Calculated properties

With DFT-r2SCAN, we obtain for In2 Ir1 Y8 (C2/m) an energy above hull of 86 meV/atom, a cohesive energy of 4.51 eV/atom, a states at Fermi level of 0.75 per eV per atom, an unenhanced Sommerfeld coefficient of 19.4 mJ/(mol K²), a density of 6.01 g/cm³ and a formation energy with spin-orbit coupling of -0.428 eV/atom.
With DFT-r2SCAN, we obtain for LaNb6Sn5 (R-3m) an energy above hull of 0.0 meV/atom, a cohesive energy of 5.26 eV/atom, a states at Fermi level of 0.44 per eV per atom, an unenhanced Sommerfeld coefficient of 12.4 mJ/(mol K²), a density of 8.33 g/cm³ and a formation energy with spin-orbit coupling of -0.364 eV/atom.
With r²SCAN+rVV10, we obtain for Ba2 Te3 (P-1) a vibrational entropy (50 K) of 59.5 J/(mol K), a vibrational entropy (100 K) of 127.5 J/(mol K), a vibrational entropy (200 K) of 208.0 J/(mol K), a vibrational entropy (298 K) of 257.0 J/(mol K), a vibrational entropy (600 K) of 343.5 J/(mol K) and a vibrational entropy (1000 K) of 407.0 J/(mol K).
Calculations on SnSi7 (Amm2) with PET-OMAD-S (machine-learned potential) yield a lowest optical phonon at the zone centre (negative if imaginary) of 47.79 cm⁻¹, a mean linear thermal expansion coefficient at 300 K of 2.408 10⁻⁶/K, a mean Grüneisen parameter at 300 K of 0.356, a heat capacity at constant pressure at 300 K of 166.56 J/(mol K) and an entropy at 298.15 K of 187.84 J/(mol K).